crystal & symmetry & theory & result \\
\hline
RbAlSbH & R3m, rhombohedral & DFT-PBEsol & cell volume V (hexagonal axes, Z = 3) 322.2 Å³ \\
LaPt₂As & I4̄2d, tetragonal & OFR2 & unit cell volume 385.0 Å³; number of formula units Z 4; volume per atom 24.06 Å³ \\
wurtzite MgTe & - & PET-MAD-S 1.6+D3(BJ) (machine-learned potential) & volume of the unit cell 132.7 Å³; number of formula units Z 2; volume per atom 33.17 Å³ \\
ScRuNiAl & F4̄3m, cubic & PET-OMat-S (machine-learned potential) & cell volume (16 atoms) 230.5 Å³ \\
HfCu₅Au₄ & C2/m, monoclinic & DFT-PBEsol & unit cell volume (Z = 2) 294.1 Å³ \\
Mn5RhPd2 & R-3m & DFT-r2SCAN & volume of the unit cell (hexagonal axes, 24 atoms) 353.8 Å³ \\
TaO₂(ClO₂) & Pm, monoclinic & r²SCAN+rVV10 & volume of the conventional unit cell (Z = 2) 172.3 Å³; volume per atom 14.36 Å³ \\
Pb₂HfTiO₆ & I4mm, tetragonal & DFT-PBEsol & unit cell volume 264.0 Å³; number of atoms in the cell 20 \\